First-principles data

formula  space group  system  method  γ_el [mJ/(mol K²)]
Zr5Mo  Cmmm  under 16 GPa  PBEsol+DMFT  17.856